compound; space group; theory; unit cell volume [Å³]; number of formula units Z
tetragonal GeInSbSe₄; I4̄m2; rev-vdW-DF2; 370.0; 2